compound; symmetry; theory; cell volume V [Å³]; number of formula units Z
Zr2NbTe2; I4/mmm; r2SCAN+rVV10; 244.8; 2